At the r2SCAN+U level, Tl₄AcNp₃O₁₂ [C2/m] shows an average Bader volume per Tl atom of 26.4 Å3, an average Bader volume per Ac atom of 20.6 Å3, an average Bader volume per Np atom of 14.4 Å3 and an average Bader volume per O atom of 14.3 Å3.
At the r2SCAN level, TiIrP [P2₁/m] shows an average Bader volume per Ti atom of 9.5 Å3, an average Bader volume per Ir atom of 17.7 Å3 and an average Bader volume per P atom of 14.6 Å3.
According to r2SCAN, Nb₂RuAu [P4/mmm] has an average Bader volume per Nb atom of 14.1 Å3, an average Bader volume per Ru atom of 17.5 Å3 and an average Bader volume per Au atom of 20.8 Å3.
According to r2SCAN+rVV10, C₈H₅F₃N₂ [P3₂] has an average Bader volume per C atom of 9.5 Å3, an average Bader volume per H atom of 5.9 Å3, an average Bader volume per N atom of 14.3 Å3 and an average Bader volume per F atom of 14.9 Å3.